A defect pair of C at the O position and La at the Zr position (C_{O}–La_{Zr}) in baddeleyite (ZrO2) was studied in hybrid DFT (HSE06) (remark: the host may rearrange around C_O–La_Zr(+5); C_O–La_Zr(+5) may not be converged; C_O(+6) may not be converged), where its Eb ((C_{O}-La_{Zr})^{•••••} from C_{O}^{••••••} + La_{Zr}′, positive means attraction) equals 1.64 eV.